## Cu3AlO6 [Pmmn]
DFT-r2SCAN results
total magnetic moment: 0.00 μB/formula unit

## Hf2TlN [P63/mmc]
DFT-r2SCAN results
total magnetic moment: 0.00 μB/formula unit

## MnNpF6 [Fm-3m]
r2SCAN+U results
total magnetic moment: 0.00 μB/formula unit

## Mn2Au3 [I4/mmm]
r2SCAN+rVV10 results
total magnetic moment: 0.00 μB/formula unit